When CaPt₆B₄ (P3̄m1) is calculated with r2SCAN, the conventional cell volume is 170.3 Å³ and the number of formula units Z is 1.
We ran r2SCAN on Ta2SnO6 (C2/m) and found that its conventional cell volume is 260.7 Å³, its number of atoms in the cell is 18 and its volume per atom is 14.48 Å³.
When Ba₂GaNbO₆ (P4/mmm) is calculated with r2SCAN, the conventional cell volume (10 atoms) is 132.8 Å³ and the volume per atom is 13.28 Å³.
We ran PBEsol on SrPtF₆ (Fm3̄m) and found that its conventional cell volume is 638.7 Å³, its number of formula units Z is 4 and its volume per atom is 19.96 Å³.
When NaAg₂Np₃S₈ (R3m) is calculated with r2SCAN+rVV10, the conventional cell volume (hexagonal axes) is 1036 Å³, the number of atoms in the cell is 42 and the volume per atom is 24.66 Å³.
When WAu5 (P2/m) is calculated with PBEsol, the conventional cell volume (Z = 1) is 100.7 Å³.
We ran r2SCAN on Cr2CoP3 (Pm) and found that its conventional cell volume is 297.4 Å³ and its number of atoms in the cell is 24.
When NaLaZr₂O₆ (P4/mmm) is calculated with MACE-MPA-0 (machine-learned potential), the conventional cell volume is 143.7 Å³ and the number of formula units Z is 1.